First-principles data

Crystal & Space group & System & Functional & Remark & Result \\
\hline
MoAlO$_{2}$ & R$\bar{3}$m, rhombohedral & 8 GPa & PBEsol+DMFT & - & electronic specific heat coefficient C$_{el}$/T 3.008 mJ/(mol K²) \\
PdNF & P$\bar{1}$, triclinic & - & r²SCAN+rVV10 & - & molar heat capacity at constant volume at 50 K 15.0 J/(mol K); molar heat capacity at constant volume at 100 K 31.8 J/(mol K); molar heat capacity at constant volume at 200 K 51.9 J/(mol K); molar heat capacity at constant volume at 298 K 60.3 J/(mol K); molar heat capacity at constant volume at 600 K 68.4 J/(mol K); molar heat capacity at constant volume at 1000 K 71.4 J/(mol K) \\
GdRhIn$_{2}$ & Cmcm, orthorhombic & - & DFT-r2SCAN & - & energy above the hull (EAH) 0.0 meV/atom; cohesive energy 4.27 eV atom⁻¹; electronic DOS g(E$_{F}$) 0.49 per eV per atom; bare Sommerfeld coefficient 4.60 mJ/(mol K²); mass per unit volume 9.30 g/cm^3 \\
La$_{2}$ScPd$_{4}$Si$_{3}$ & P$\bar{4}$m2, tetragonal & - & DFT-r2SCAN & - & energy above the hull (EAH) 41 meV/atom; cohesive energy 5.17 eV atom⁻¹; electronic DOS g(E$_{F}$) 0.73 per eV per atom; bare Sommerfeld coefficient 17.1 mJ/(mol K²); mass per unit volume 7.17 g/cm^3 \\
Ni3Si & Fm-3m & on the lattice of Mn3Si & PBEsol+DMFT & - & electronic specific heat coefficient C$_{el}$/T 8.116 mJ/(mol K²) \\
(100)-oriented Ir$_{2}$Co surface & C2/m, monoclinic & film 14.0 angstroms in thickness & PBEsol+DMFT & - & electronic specific heat coefficient C$_{el}$/T 22.977 mJ/(mol K²) \\
Sr$_{4}$As$_{2}$N & I4/mmm, tetragonal & - & r²SCAN+rVV10 & - & energy above the hull (EAH) 75 meV/atom; cohesive energy 3.81 eV atom⁻¹; electronic DOS g(E$_{F}$) 0.48 per eV per atom; bare Sommerfeld coefficient 7.91 mJ/(mol K²); mass per unit volume 4.39 g/cm^3 \\
HfNiGe & P63mc & - & PBEsol+DMFT & - & electronic specific heat coefficient C$_{el}$/T 2.010 mJ/(mol K²) \\
glassy Ge–Te–Se (26 at.% Ge, 18 at.% Te and 56 at.% Se) & - & - & r²SCAN+rVV10 & a learned potential made the glass & vibrational entropy at 300 K 5.06 k_B per atom; zero-point vibrational energy 26.3 meV/atom \\
Sr$_{3}$Nb$_{2}$O$_{7}$ & I4/mmm, tetragonal & - & DFT-r2SCAN & - & energy above the hull (EAH) 12 meV/atom; cohesive energy 6.25 eV atom⁻¹; electronic DOS g(E$_{F}$) 0.21 per eV per atom; bare Sommerfeld coefficient 6.0 mJ/(mol K²); mass per unit volume 5.55 g/cm^3 \\
MoCo$_{2}$CuAl$_{4}$ & R$\bar{3}$m, rhombohedral & - & PBEsol+DMFT & - & electronic specific heat coefficient C$_{el}$/T 14.448 mJ/(mol K²) \\
SrZn2 & P63/mmc & - & DFT-r2SCAN & - & energy above the hull (EAH) 48 meV/atom; cohesive energy 1.78 eV atom⁻¹; electronic DOS g(E$_{F}$) 0.49 per eV per atom; bare Sommerfeld coefficient 3.45 mJ/(mol K²); mass per unit volume 5.44 g/cm^3 \\
Sr$_{6}$IrCu & C2/m, monoclinic & - & r²SCAN+rVV10 & - & energy above the hull (EAH) 60 meV/atom; cohesive energy 2.98 eV atom⁻¹; electronic DOS g(E$_{F}$) 0.67 per eV per atom; bare Sommerfeld coefficient 12.64 mJ/(mol K²); mass per unit volume 3.83 g/cm^3; E$_{form}$ (SOC) -0.040 eV atom⁻¹ \\
NaLi$_{3}$Rh$_{2}$O$_{6}$ & C2/m, monoclinic & - & DFT-r2SCAN & - & energy above the hull (EAH) 16 meV/atom; cohesive energy 4.34 eV atom⁻¹; electronic DOS g(E$_{F}$) 0.30 per eV per atom; bare Sommerfeld coefficient 8.4 mJ/(mol K²); mass per unit volume 5.03 g/cm^3 \\
amorphous Cu58Si28P14 & - & - & DFT-r2SCAN & a learned potential made the glass & electronic DOS g(E$_{F}$) 0.26 per eV per atom; γ$_{bare}$ 0.73 ×10⁻⁴ k_B/K per atom \\
InAl$_{2}$Sb$_{3}$ & I$\bar{4}$m2, tetragonal & - & DFT-r2SCAN & - & lowest zone-center optical phonon frequency (negative if imaginary) 50.25 cm^-1; isotropically averaged linear thermal expansion coefficient (TEC) at room temperature 4.979 ppm/K; Gruneisen gamma at room temperature 0.635; isobaric heat capacity at room temperature 139.86 J/(mol K); S_298.15 215.82 J/(mol K) \\